[r²SCAN] La4Fe3Al16 [P4/mmm]: volume dependence of the magnetic moment, ∂ln m/∂ln V = 1.30, bulk modulus (K) = 75.9 GPa
[r²SCAN+U] Ag1 Co3 Ni1 O8 [C2/m]: volume dependence of the magnetic moment, ∂ln m/∂ln V = 0.02, bulk modulus (K) = 80.9 GPa
[r²SCAN] Co1 Fe1 Ti4 [Cmmm]: volume dependence of the magnetic moment, ∂ln m/∂ln V = 3.22, bulk modulus (K) = 133 GPa
[r²SCAN+rVV10] Fe1 Nb1 Te2 [Pmna]: volume dependence of the magnetic moment, ∂ln m/∂ln V = 0.72, bulk modulus (K) = 33.5 GPa
[r²SCAN] tetragonal MnFeAs [P4/nmm]: volume dependence of the magnetic moment, ∂ln m/∂ln V = 0.62, bulk modulus (K) = 94.6 GPa
[r²SCAN] Ga1 Gd3 O1 [Pm-3m]: volume dependence of the magnetic moment, ∂ln m/∂ln V = 0.08, bulk modulus (K) = 85.3 GPa
[r²SCAN] In1 Mn1 Pt6 [Fm-3m]: volume dependence of the magnetic moment, ∂ln m/∂ln V = 0.36, bulk modulus (K) = 220 GPa
[r²SCAN+rVV10] Ag2 Ga1 Mn1 Se4 [I-4]: volume dependence of the magnetic moment, ∂ln m/∂ln V = 0.53, bulk modulus (K) = 58.7 GPa
[r²SCAN] Ti1 V2 W1 [Fm-3m]: volume dependence of the magnetic moment, ∂ln m/∂ln V = 3.31, bulk modulus (K) = 165 GPa
[r²SCAN] Ni2 Si2 Yb1 [I4/mmm]: volume dependence of the magnetic moment, ∂ln m/∂ln V = -1.72, bulk modulus (K) = 129 GPa
[r²SCAN+rVV10] Bi2 La6 Rh1 [P-62m]: volume dependence of the magnetic moment, ∂ln m/∂ln V = 2.76, bulk modulus (K) = 47.1 GPa
[r²SCAN+U] B2 Fe1 O6 Pb1 [R-3]: volume dependence of the magnetic moment, ∂ln m/∂ln V = -0.01, bulk modulus (K) = 129 GPa
[r²SCAN] Co1 Fe2 Ti3 [P4/mmm]: volume dependence of the magnetic moment, ∂ln m/∂ln V = 5.49, bulk modulus (K) = 132 GPa
[r²SCAN] Ag2 La6 Pd1 [Amm2]: volume dependence of the magnetic moment, ∂ln m/∂ln V = 5.95
[r²SCAN] Co1 Ga5 Rh4 [P4/mmm]: volume dependence of the magnetic moment, ∂ln m/∂ln V = 1.75, bulk modulus (K) = 201 GPa
[r²SCAN] Co6 Mg1 Y12 [Im-3]: volume dependence of the magnetic moment, ∂ln m/∂ln V = 3.50, bulk modulus (K) = 43.9 GPa
[r²SCAN] Co1 Sc6 Te2 [P-62m]: volume dependence of the magnetic moment, ∂ln m/∂ln V = 2.29, bulk modulus (K) = 73.1 GPa
[r²SCAN] Fe1 Ru1 Sc1 Ta1 [P4mm]: volume dependence of the magnetic moment, ∂ln m/∂ln V = 3.52, bulk modulus (K) = 173 GPa
[r²SCAN+U] CrV3Sb2(PO4)6 [P1]: volume dependence of the magnetic moment, ∂ln m/∂ln V = 0.02, bulk modulus (K) = 79.2 GPa
[r²SCAN] Ni1 P1 Sc2 [P2_1/m]: volume dependence of the magnetic moment, ∂ln m/∂ln V = 2.29, bulk modulus (K) = 112 GPa
[r²SCAN] L12 Pd3Pt [Pm-3m]: volume dependence of the magnetic moment, ∂ln m/∂ln V = 2.60
[r²SCAN+rVV10] Ba2 Co1 Ir1 [R3m]: volume dependence of the magnetic moment, ∂ln m/∂ln V = 0.48, bulk modulus (K) = 20.1 GPa
[r²SCAN] Co13 Fe2 [P-1]: volume dependence of the magnetic moment, ∂ln m/∂ln V = 0.44, bulk modulus (K) = 206 GPa
[r²SCAN] ScTi2Zn2 [C2/m]: volume dependence of the magnetic moment, ∂ln m/∂ln V = 1.46, bulk modulus (K) = 98.5 GPa
[r²SCAN] Co1 In1 Ni1 Zr1 [F-43m]: volume dependence of the magnetic moment, ∂ln m/∂ln V = 0.80, bulk modulus (K) = 145 GPa
[r²SCAN] NiRuRh6 [P4/mmm]: volume dependence of the magnetic moment, ∂ln m/∂ln V = 3.78, bulk modulus (K) = 273 GPa
[r²SCAN] CoPd3Ge4 [Pm]: volume dependence of the magnetic moment, ∂ln m/∂ln V = 5.88, bulk modulus (K) = 131 GPa
[r²SCAN] NiRh2Cu6 [P-1]: volume dependence of the magnetic moment, ∂ln m/∂ln V = 3.32, bulk modulus (K) = 189 GPa
[r²SCAN] Y4Mg3Cu [P4/mmm]: volume dependence of the magnetic moment, ∂ln m/∂ln V = 0.74, bulk modulus (K) = 48.0 GPa
[r²SCAN] Fe3 Si1 [Pm-3m]: volume dependence of the magnetic moment, ∂ln m/∂ln V = 0.76, bulk modulus (K) = 174 GPa
[r²SCAN] In1 Sr2 [P-62m]: volume dependence of the magnetic moment, ∂ln m/∂ln V = 0.30, bulk modulus (K) = 22.6 GPa
[r²SCAN] Al3 Hf2 Ni1 [R-3m]: volume dependence of the magnetic moment, ∂ln m/∂ln V = 1.28, bulk modulus (K) = 140 GPa